Calculated properties

Within HSE06 with spin–orbit coupling, electron transport in C8H10K4O13 (space group C2) (remark: The electrons are so heavy that they may hop rather than move in bands, which the calculation assumes) is found to have a thermopower at 300 K for a doping level of 1e+18 cm⁻³ of -700 uV/K, a thermopower at 300 K for a doping level of 1e+19 cm⁻³ of -501 uV/K, a thermopower at 300 K for a doping level of 1e+20 cm⁻³ of -304 uV/K and a thermopower at 300 K for a doping level of 1e+21 cm⁻³ of -111 uV/K.
Within r2SCAN with spin–orbit coupling, electron transport in TiSnS3 (space group Pnma) (remark: The undoped crystal's own electrons and holes change the coefficient by 10 μV/K or more up to 10¹⁹ per cm³ at 600 K and up to 10²⁰ at 900 K, and the second set's often at heavier doping and lower temperature too. Those values, of which some even have their sign reversed, hang on the gap, and on giving electrons and holes the same relaxation time. r2SCAN usually makes a gap too narrow. HSE06 gives these bands a gap of 0.82 eV) is found to have a thermopower at 300 K for a doping level of 1e+18 cm⁻³ of -604 uV/K, a thermopower at 300 K for a doping level of 1e+19 cm⁻³ of -409 uV/K, a thermopower at 300 K for a doping level of 1e+20 cm⁻³ of -217 uV/K and a thermopower at 300 K for a doping level of 1e+21 cm⁻³ of -63 uV/K.
Within HSE06 with spin–orbit coupling, electron transport in TlAgV2O6 (space group C2/c) (remark: The electrons are so heavy that they may hop rather than move in bands, which the calculation assumes) is found to have a thermopower at 300 K for a doping level of 1e+18 cm⁻³ of -780 uV/K, a thermopower at 300 K for a doping level of 1e+19 cm⁻³ of -581 uV/K, a thermopower at 300 K for a doping level of 1e+20 cm⁻³ of -383 uV/K and a thermopower at 300 K for a doping level of 1e+21 cm⁻³ of -181 uV/K.
Hole-type charge carriers in Ba2SrSnO (space group Imma) was studied in HSE06 with spin–orbit coupling, where its thermopower at 300 K for a doping level of 1e+18 cm⁻³ equals 17 uV/K, its thermopower at 300 K for a doping level of 1e+19 cm⁻³ equals 130 uV/K and its thermopower at 300 K for a doping level of 1e+20 cm⁻³ equals 39 uV/K.
Electron transport in ordered CdTe0.875Se0.125 (space group F-43m) was studied in r2SCAN with spin–orbit coupling, where its thermopower at 300 K for a doping level of 1e+18 cm⁻³ equals -199 uV/K and its thermopower at 300 K for a doping level of 1e+19 cm⁻³ equals -66 uV/K.
Hole-type charge carriers in SrAlO(BO3) (space group Pccn) was studied in r2SCAN with spin–orbit coupling (remark: The holes are so heavy that they may hop rather than move in bands, which the calculation assumes), where its thermopower at 300 K for a doping level of 1e+18 cm⁻³ equals 752 uV/K, its thermopower at 300 K for a doping level of 1e+19 cm⁻³ equals 554 uV/K, its thermopower at 300 K for a doping level of 1e+20 cm⁻³ equals 356 uV/K and its thermopower at 300 K for a doping level of 1e+21 cm⁻³ equals 164 uV/K.
Electrons in GeIr2Se5 (space group P2/m) was studied in r2SCAN with spin–orbit coupling (remark: The undoped crystal's own electrons and holes change the coefficient by 10 μV/K or more up to 10¹⁸ per cm³ at 600 K and up to 10¹⁹ at 900 K, and the second set's often at heavier doping and lower temperature too. Those values hang on the gap, and on giving electrons and holes the same relaxation time. r2SCAN usually makes a gap too narrow. HSE06 gives these bands a gap of 1.30 eV), where its thermopower at 300 K for a doping level of 1e+18 cm⁻³ equals -523 uV/K, its thermopower at 300 K for a doping level of 1e+19 cm⁻³ equals -326 uV/K, its thermopower at 300 K for a doping level of 1e+20 cm⁻³ equals -138 uV/K and its thermopower at 300 K for a doping level of 1e+21 cm⁻³ equals -33 uV/K.
Within HSE06 with spin–orbit coupling, hole-type charge carriers in AgScHfS4 (space group Imma) is found to have a thermopower at 300 K for a doping level of 1e+18 cm⁻³ of 455 uV/K, a thermopower at 300 K for a doping level of 1e+19 cm⁻³ of 265 uV/K, a thermopower at 300 K for a doping level of 1e+20 cm⁻³ of 128 uV/K and a thermopower at 300 K for a doping level of 1e+21 cm⁻³ of 54 uV/K.
Within HSE06 with spin–orbit coupling, electron transport in magnesium hafnate (space group R-3) is found to have a thermopower at 300 K for a doping level of 1e+18 cm⁻³ of -776 uV/K, a thermopower at 300 K for a doping level of 1e+19 cm⁻³ of -577 uV/K, a thermopower at 300 K for a doping level of 1e+20 cm⁻³ of -379 uV/K and a thermopower at 300 K for a doping level of 1e+21 cm⁻³ of -182 uV/K.
Within r2SCAN with spin–orbit coupling, electrons in Cs2PdI6 (space group Fm-3m) (remark: The undoped crystal's own electrons and holes change the coefficient by 10 μV/K or more up to 10¹⁹ per cm³ at 300 K, up to 10²⁰ at 600 K and up to 10²⁰ at 900 K, and the second set's often at heavier doping and lower temperature too. Those values hang on the gap, and on giving electrons and holes the same relaxation time. r2SCAN usually makes a gap too narrow. HSE06 gives these bands a gap of 0.40 eV) is found to have a thermopower at 300 K for a doping level of 1e+18 cm⁻³ of -91 uV/K, a thermopower at 300 K for a doping level of 1e+19 cm⁻³ of -123 uV/K, a thermopower at 300 K for a doping level of 1e+20 cm⁻³ of -107 uV/K and a thermopower at 300 K for a doping level of 1e+21 cm⁻³ of -23 uV/K.
Electrons in Sr3Lu4O9 (space group R32) was studied in HSE06 with spin–orbit coupling, where its thermopower at 300 K for a doping level of 1e+18 cm⁻³ equals -392 uV/K, its thermopower at 300 K for a doping level of 1e+19 cm⁻³ equals -203 uV/K and its thermopower at 300 K for a doping level of 1e+20 cm⁻³ equals -63 uV/K.
Within hybrid DFT (HSE06), hole-type charge carriers in RbNdTe2 (space group R-3m) is found to have a thermopower at 300 K for a doping level of 1e+18 cm⁻³ of 501 uV/K, a thermopower at 300 K for a doping level of 1e+19 cm⁻³ of 306 uV/K, a thermopower at 300 K for a doping level of 1e+20 cm⁻³ of 134 uV/K and a thermopower at 300 K for a doping level of 1e+21 cm⁻³ of 24 uV/K.
Within HSE06 with spin–orbit coupling, holes in Bi4GeTe6S (space group P-3m1) is found to have a thermopower at 300 K for a doping level of 1e+18 cm⁻³ of 81 uV/K, a thermopower at 300 K for a doping level of 1e+19 cm⁻³ of 157 uV/K and a thermopower at 300 K for a doping level of 1e+20 cm⁻³ of 95 uV/K.
Within r2SCAN with spin–orbit coupling, electron transport in erbium bismuthide (space group Fm-3m) (remark: The undoped crystal's own electrons and holes change the coefficient by 10 μV/K or more up to 10²¹ per cm³ at 300 K, up to 10²¹ at 600 K and up to 10²¹ at 900 K, and the second set's often at heavier doping and lower temperature too. Those values hang on the overlap, and on giving electrons and holes the same relaxation time. r2SCAN can close a real gap. In the DFT code and without spin-orbit coupling, HSE06 gives these bands no gap) is found to have a thermopower at 300 K for a doping level of 1e+18 cm⁻³ of -6 uV/K, a thermopower at 300 K for a doping level of 1e+19 cm⁻³ of -6 uV/K, a thermopower at 300 K for a doping level of 1e+20 cm⁻³ of -7 uV/K and a thermopower at 300 K for a doping level of 1e+21 cm⁻³ of -8 uV/K.
Hole-type charge carriers in ZnIn2TeS3 (space group P1) was studied in HSE06 with spin–orbit coupling, where its thermopower at 300 K for a doping level of 1e+18 cm⁻³ equals 461 uV/K, its thermopower at 300 K for a doping level of 1e+19 cm⁻³ equals 270 uV/K, its thermopower at 300 K for a doping level of 1e+20 cm⁻³ equals 122 uV/K and its thermopower at 300 K for a doping level of 1e+21 cm⁻³ equals 54 uV/K.
Within HSE06 with spin–orbit coupling, electron transport in Mg5CdS6 (space group C2/m) is found to have a thermopower at 300 K for a doping level of 1e+18 cm⁻³ of -451 uV/K, a thermopower at 300 K for a doping level of 1e+19 cm⁻³ of -258 uV/K, a thermopower at 300 K for a doping level of 1e+20 cm⁻³ of -96 uV/K and a thermopower at 300 K for a doping level of 1e+21 cm⁻³ of -22 uV/K.
Hole-type charge carriers in YAG (YAG) was studied in hybrid DFT (HSE06), where its thermopower at 300 K for a doping level of 1e+18 cm⁻³ equals 680 uV/K, its thermopower at 300 K for a doping level of 1e+19 cm⁻³ equals 482 uV/K, its thermopower at 300 K for a doping level of 1e+20 cm⁻³ equals 287 uV/K and its thermopower at 300 K for a doping level of 1e+21 cm⁻³ equals 110 uV/K.
Within HSE06 with spin–orbit coupling, electron transport in Zr3Pd4Bi4 (space group I-42m) is found to have a thermopower at 300 K for a doping level of 1e+18 cm⁻³ of -352 uV/K, a thermopower at 300 K for a doping level of 1e+19 cm⁻³ of -165 uV/K, a thermopower at 300 K for a doping level of 1e+20 cm⁻³ of -70 uV/K and a thermopower at 300 K for a doping level of 1e+21 cm⁻³ of -50 uV/K.
Holes in Ca4TiN4 (space group P-1) was studied in HSE06 with spin–orbit coupling, where its thermopower at 300 K for a doping level of 1e+18 cm⁻³ equals 611 uV/K, its thermopower at 300 K for a doping level of 1e+19 cm⁻³ equals 414 uV/K, its thermopower at 300 K for a doping level of 1e+20 cm⁻³ equals 222 uV/K and its thermopower at 300 K for a doping level of 1e+21 cm⁻³ equals 80 uV/K.
Hole-type charge carriers in Ba2YScS5 (space group Cmc2_1) was studied in HSE06 with spin–orbit coupling, where its thermopower at 300 K for a doping level of 1e+18 cm⁻³ equals 470 uV/K, its thermopower at 300 K for a doping level of 1e+19 cm⁻³ equals 276 uV/K, its thermopower at 300 K for a doping level of 1e+20 cm⁻³ equals 107 uV/K and its thermopower at 300 K for a doping level of 1e+21 cm⁻³ equals 40 uV/K.
Within HSE06 with spin–orbit coupling, hole-type charge carriers in CsNa2Be6(BO3)5 (space group C2) (remark: The holes are so heavy that they may hop rather than move in bands, which the calculation assumes) is found to have a thermopower at 300 K for a doping level of 1e+18 cm⁻³ of 730 uV/K, a thermopower at 300 K for a doping level of 1e+19 cm⁻³ of 532 uV/K, a thermopower at 300 K for a doping level of 1e+20 cm⁻³ of 335 uV/K and a thermopower at 300 K for a doping level of 1e+21 cm⁻³ of 150 uV/K.
Within r2SCAN with spin–orbit coupling, hole-type charge carriers in zinc disulfate (space group P-1) (remark: The holes are so heavy that they may hop rather than move in bands, which the calculation assumes) is found to have a thermopower at 300 K for a doping level of 1e+18 cm⁻³ of 740 uV/K, a thermopower at 300 K for a doping level of 1e+19 cm⁻³ of 541 uV/K, a thermopower at 300 K for a doping level of 1e+20 cm⁻³ of 344 uV/K and a thermopower at 300 K for a doping level of 1e+21 cm⁻³ of 148 uV/K.
Electron transport in ZnInPS (space group R3m) was studied in HSE06 with spin–orbit coupling, where its thermopower at 300 K for a doping level of 1e+18 cm⁻³ equals -261 uV/K, its thermopower at 300 K for a doping level of 1e+19 cm⁻³ equals -99 uV/K and its thermopower at 300 K for a doping level of 1e+20 cm⁻³ equals -27 uV/K.
Hole-type charge carriers in RbY(SeO3)Cl2 (space group P-1) was studied in r2SCAN with spin–orbit coupling (remark: The holes are so heavy that they may hop rather than move in bands, which the calculation assumes), where its thermopower at 300 K for a doping level of 1e+18 cm⁻³ equals 720 uV/K, its thermopower at 300 K for a doping level of 1e+19 cm⁻³ equals 521 uV/K, its thermopower at 300 K for a doping level of 1e+20 cm⁻³ equals 324 uV/K and its thermopower at 300 K for a doping level of 1e+21 cm⁻³ equals 136 uV/K.
Hole-type charge carriers in YAgOTe (space group P4/nmm) was studied in r2SCAN with spin–orbit coupling, where its thermopower at 300 K for a doping level of 1e+18 cm⁻³ equals 438 uV/K, its thermopower at 300 K for a doping level of 1e+19 cm⁻³ equals 254 uV/K, its thermopower at 300 K for a doping level of 1e+20 cm⁻³ equals 154 uV/K and its thermopower at 300 K for a doping level of 1e+21 cm⁻³ equals 72 uV/K.
Within HSE06 with spin–orbit coupling, hole-type charge carriers in ZnSbF7 (space group Imma) is found to have a thermopower at 300 K for a doping level of 1e+18 cm⁻³ of 597 uV/K, a thermopower at 300 K for a doping level of 1e+19 cm⁻³ of 399 uV/K, a thermopower at 300 K for a doping level of 1e+20 cm⁻³ of 212 uV/K and a thermopower at 300 K for a doping level of 1e+21 cm⁻³ of 73 uV/K.
Within r2SCAN with spin–orbit coupling, electrons in HfZr2Pd4Sb4 (space group I-42m) (remark: The undoped crystal's own electrons and holes change the coefficient by 10 μV/K or more up to 10¹⁸ per cm³ at 600 K and up to 10¹⁹ at 900 K, and the second set's often at heavier doping and lower temperature too. Those values hang on the gap, and on giving electrons and holes the same relaxation time. HSE06 gives these bands a gap of 0.77 eV) is found to have a thermopower at 300 K for a doping level of 1e+18 cm⁻³ of -390 uV/K, a thermopower at 300 K for a doping level of 1e+19 cm⁻³ of -216 uV/K, a thermopower at 300 K for a doping level of 1e+20 cm⁻³ of -138 uV/K and a thermopower at 300 K for a doping level of 1e+21 cm⁻³ of -56 uV/K.
Electron transport in 3R-tungsten disulfide was studied in HSE06 with spin–orbit coupling, where its thermopower at 300 K for a doping level of 1e+18 cm⁻³ equals -513 uV/K, its thermopower at 300 K for a doping level of 1e+19 cm⁻³ equals -318 uV/K, its thermopower at 300 K for a doping level of 1e+20 cm⁻³ equals -152 uV/K and its thermopower at 300 K for a doping level of 1e+21 cm⁻³ equals -64 uV/K.
Within r2SCAN with spin–orbit coupling, hole-type charge carriers in Ca3SnTe4 (space group P4/mmm) (remark: The undoped crystal's own electrons and holes change the coefficient by 10 μV/K or more up to 10¹⁸ per cm³ at 900 K, and the second set's often at heavier doping and lower temperature too. Those values hang on the gap, and on giving electrons and holes the same relaxation time. r2SCAN usually makes a gap too narrow. HSE06 gives these bands a gap of 0.86 eV) is found to have a thermopower at 300 K for a doping level of 1e+18 cm⁻³ of 383 uV/K, a thermopower at 300 K for a doping level of 1e+19 cm⁻³ of 187 uV/K and a thermopower at 300 K for a doping level of 1e+20 cm⁻³ of 36 uV/K.
Electron transport in C4H14CdCl4N2 (space group P2_1/c) was studied in HSE06 with spin–orbit coupling, where its thermopower at 300 K for a doping level of 1e+18 cm⁻³ equals -480 uV/K, its thermopower at 300 K for a doping level of 1e+19 cm⁻³ equals -285 uV/K, its thermopower at 300 K for a doping level of 1e+20 cm⁻³ equals -118 uV/K and its thermopower at 300 K for a doping level of 1e+21 cm⁻³ equals -19 uV/K.
Within HSE06 with spin–orbit coupling, holes in MgIn2GeN4 (space group I-42m) is found to have a thermopower at 300 K for a doping level of 1e+18 cm⁻³ of 586 uV/K, a thermopower at 300 K for a doping level of 1e+19 cm⁻³ of 389 uV/K, a thermopower at 300 K for a doping level of 1e+20 cm⁻³ of 204 uV/K and a thermopower at 300 K for a doping level of 1e+21 cm⁻³ of 95 uV/K.
Hole-type charge carriers in Li2BaMg(PO4)2 (space group P-3) was studied in r2SCAN with spin–orbit coupling, where its thermopower at 300 K for a doping level of 1e+18 cm⁻³ equals 763 uV/K, its thermopower at 300 K for a doping level of 1e+19 cm⁻³ equals 565 uV/K, its thermopower at 300 K for a doping level of 1e+20 cm⁻³ equals 370 uV/K and its thermopower at 300 K for a doping level of 1e+21 cm⁻³ equals 191 uV/K.